Calculations on Al as a dilute alloying solute in Co2FeB [Pnma] with DFT (r2SCAN) yield a solution enthalpy ΔH_sol of aluminum of -0.73 eV, an enthalpy of dissolution per Al atom at saturation of 0.43 eV and a ΔV_rel(Al) of 0.8 Å³.